DFT results

crystal & space group & case & theory & remark & result \\
\hline
CuAlSn2 intermetallic & Imm2 & - & r2SCAN & - & volume 25 Å³ per atom \\
YMgPt4Al2 intermetallic & R-3m & - & r2SCAN & metallic, and in good metals electrons carry most of the heat & bulk over shear modulus 2.68; longitudinal sound speed 4.23 km/s; transverse sound speed 2.11 km/s; mean sound speed 2.37 km/s; Debye temperature 274 K; minimum lattice thermal conductivity 0.71 W/(m K) \\
CaGa3Ge & Cm & - & r2SCAN & - & elastic constant (C46) -11.0 GPa \\
Hf3Te2 (hafnium telluride) & I4/mmm & - & r²SCAN, for the best-conducting or the mean polarisation & above a zero of ε1 at 0.90 eV that is too damped to count & energy of the lowest plasmon for the best-conducting or the mean polarisation 18.27 eV \\
CeCs2Br4Cl2 & C2/m & - & r²SCAN+rVV10 shifted to the HSE06 gap & - & calculated onset above band gap 0.22 eV; onset of direct absorption at 10 per μm 3.00 eV; direct absorption at 589 nm 0.00 per μm; efficiency of an ideal solar cell 0.5 μm thick by direct absorption 6.4 % \\
VMo2 intermetallic & I4/mmm & - & r2SCAN & - & elastic constant (C11) 452 GPa; elastic constant (C12) 144 GPa; elastic constant (C13) 151 GPa; elastic constant (C33) 449 GPa; elastic constant (C44) 78.3 GPa; elastic constant (C66) 81.0 GPa \\
TiBiSbO6 & P-31c & at 300 kelvin & r2SCAN & - & isochoric heat capacity 2.43 MJ/(m³ K); cubic forces at classical thermal displacements percent of harmonic 14 \\
Co2AgCuAl6 & P3m1 & at 12 GPa & r²SCAN-L & - & volume 14 Å³ per atom \\
InTi2C MAX phase & - & - & HSE06 with spin–orbit coupling & - & undoped carriers of each sign (300 K) 1e+22 per cm³; undoped carriers of each sign (600 K) 1e+22 per cm³; undoped carriers of each sign (900 K) 1e+22 per cm³ \\
Na2MgMnF6 (sodium magnesium manganese fluoride) & P2_1/c & - & HSE06 & - & sizes of the largest moments within atomic spheres (Mn) 4.27 μB \\
Sc2SnAs (scandium tin arsenide) & R-3m & - & PBEsol & - & lowest optical phonon at the zone centre (negative if imaginary) 104.0 cm⁻¹ \\
Rh2Ru3FeTi2B2 & P2/m & - & r2SCAN & - & formation energy -0.6 eV per atom \\